r2SCAN predicts that GaNbF6 [P312, #149] has a maximum electronic contribution to the Pockels coefficient of 1.30 pm/V.